cubic YAu2Al (Fm-3m) was studied in PET-OMat-S (machine-learned potential), where its unit cell volume (Z = 4) equals 317.2 Å³.